Crystal & Symmetry & Functional & Adsorption energy of whole H2O in r2SCAN [eV] \\
\hline
HfBr₃(101̄0) surface & #193 & r2SCAN & -0.11 \\